Computed values

RbSr2AsI2 (R-3m)
functional: r2SCAN
volume: 39.9 Å³/atom

Fe4Rh (I4/m)
functional: r2SCAN
elastic constant (C16): 18.3 GPa

Sr2LaWO6 (C2/m)
functional: r2SCAN+U
remark: has imaginary modes
most imaginary phonon frequency: -69 cm-1
highest phonon frequency: 770 cm-1

La3Cu3Sb4 (I-43d), valence-band holes
functional: HSE06 + SOC
Seebeck coefficient at 900 K (doping 1e+18 per cm³): -99 μV/K
Seebeck coefficient at 900 K (doping 1e+19 per cm³): 87 μV/K
Seebeck coefficient at 900 K (doping 1e+20 per cm³): 265 μV/K
Seebeck coefficient at 900 K (doping 1e+21 per cm³): 104 μV/K

Na2In3Br5 (C2/m)
functional: PBEsol
lowest optical phonon at the zone centre (negative if imaginary): 33.71 cm⁻¹
mean electronic relative permittivity: 5.154
long-wavelength refractive index (mean over directions): 2.270

HfTaCu (I4mm)
functional: PBEsol
lowest optical phonon at the zone centre (negative if imaginary): 116.0 cm⁻¹

Mn6N (C2/m), (010) face, terminated by 2 Mn, with 2 Mn beneath
functional: r2SCAN
work function: 3.58 eV

Sc5Ge4 (Pnma)
functional: r2SCAN
nearest neighbours (Ge–Ge): 2.65 Å
nearest neighbours (Sc–Ge): 2.70 Å

Ba3In2As2P2 (Cm), -0.75% biaxial strain in the (001) plane
functional: PBEsol
computed band gap: 0.00 eV

K8Tl11 (R-3c)
functional: r2SCAN
mean Bader basin volume (K): 28.0 Å³
mean Bader basin volume (Tl): 47.8 Å³

ScZr3Pt2 (Pmc21)
functional: r2SCAN
interband ε2 (0.5 eV): 39
interband ε2 (0.75 eV): 34
interband ε2 (1 eV): 31
interband ε2 (1.25 eV): 32
interband ε2 (1.5 eV): 26
interband ε2 (2 eV): 17

CuMo2O6 (P-1)
functional: r2SCAN+U
remark: the magnetic order is undecided
largest atomic moment: 0.08 μB
magnetisation: 0.03 T
size of the spin polarisation at Fermi level: 14 %
lead of parallel spins over the best other order: 1.7 meV per magnetic atom

BaCoTe2O8 (C2/m)
functional: r2SCAN+U
volume: 16.3 Å³/atom

K2Tl3OsO6 (C2/m)
functional: r2SCAN
states at Fermi level with spin-orbit coupling: 0.21 per eV per atom

barytocalcite BaCa(CO3)2, N replacing O, site 4f at 0.35 0.54 0.11
functional: r2SCAN with HSE06 band edges
emission width at 300 K (electron capture at charge 0): 0.85 eV

La2InGa2 (C2/m)
functional: r2SCAN
nearest neighbours (Ga–Ga): 2.67 Å
nearest neighbours (In–Ga): 2.79 Å
nearest neighbours (La–Ga): 3.18 Å

In3GaTe10 (Cm)
functional: LDA
mean electron effective mass: 0.21 m_e

Ca3AlN3 (P21/c), Pr replacing Ca, site 4e at 0.08 0.14 0.15, in the growth that favours it most
functional: r2SCAN with HSE06 band edges
remark: further charges may be stable
formation energy with Fermi level in mid gap: 0.40 eV

TlEuMo2O8 (P4/nnc)
functional: r2SCAN
effective density of valence states at 300 K: 2.1e+20 per cm³
distance to the next valence band of its spin: 0.00 eV
distance to the valence top of the other spin: 0.11 eV

Sb2AsS2(20-1) (C2/m)/BaTiO3(010) (Amm2) junction
functional: r2SCAN+rVV10 with HSE06 band edges
valence offset (film less substrate): 2.99 eV
conduction offset (film less substrate): 0.0815 eV

Bi2Te3-type In2Te3 (R-3m), Zr substituting for In, 1 in 14
functional: rVV10
substitution energy: -1.41 eV

Sr2ZnAs2 (Cmc21)
functional: HSE06 + SOC
undoped conductivity over relaxation time (600 K): 4.6e-05 ×10¹⁸ per Ω m s
undoped conductivity over relaxation time (900 K): 0.0034 ×10¹⁸ per Ω m s

Na3Ce3GeS8 (R-3m)
functional: r2SCAN+rVV10
plasma frequency: 0.28 eV
rms Fermi velocity: 0.24 ×10⁵ m/s
resistivity times mean free path: 223 ×10⁻¹⁶ Ω m²
lowest plasma frequency: 0.10 eV
highest plasma frequency: 0.33 eV
resistivity times mean free path along best axis: 154 ×10⁻¹⁶ Ω m²

Sr2WO5 (Cmcm)
functional: r2SCAN
gap slope with pressure: 19.2 meV/GPa
computed gap slope with log volume: -2.03 eV
computed least direct gap slope with log volume: -1.04 eV
hydrostatic bulk modulus: 106 GPa

ScAgGaSn (Pmmm)
functional: r2SCAN
mean Bader basin volume (Sc): 11.9 Å³
mean Bader basin volume (Ag): 21.0 Å³
mean Bader basin volume (Ga): 20.1 Å³
mean Bader basin volume (Sn): 24.8 Å³

Sm2SCl4 (C2/c), at 300 K
functional: r2SCAN
cubic forces at classical thermal displacements percent of harmonic: 18
four phonon percent of heat carrying phonons scattering: 14
tunnelling percent of conductivity: 18

InCmSe2 (R-3m)
functional: r2SCAN+rVV10
sizes of spin moments (with spin-orbit coupling, Cm): 6.58 μB

MgScAuCu (F-43m)
functional: r2SCAN
density: 7.952 g/cm³
mean distance to the nearest neighbour: 2.817 Å
lattice constant a: 6.507 Å
mean distance from the Au site to its 8 nearest neighbours: 2.817 Å

C13H13N3O6 (P-1)
functional: r2SCAN+rVV10
volume: 9.0 Å³/atom

YHfN2 (R-3m)
functional: r2SCAN
bulk modulus: 223 GPa

Gd2Sn2O7 (Fd-3m)
functional: r2SCAN
nearest neighbours (Sn–O): 2.06 Å
nearest neighbours (Gd–O): 2.27 Å

K4ZnAs2 (R-3m), Zn-on-K antisite defect, site 6c at 0 0 0.38, in the growth that favours it most
functional: r2SCAN+rVV10 with HSE06 band edges
remark: further charges may be stable
formation energy with Fermi level at valence band top (charge -1): 3.10 eV